Na$_2$IrAgH$_6$ in No. 164 by r²SCAN → volume 12.5 A^3/atom
MnP$_2$S$_6$ in No. 5, evaluated at temperature T = 300 K by r2SCAN+rVV10 → 50% thermal conductivity accumulation frequency 56 1/cm, 90% thermal conductivity accumulation frequency 121 1/cm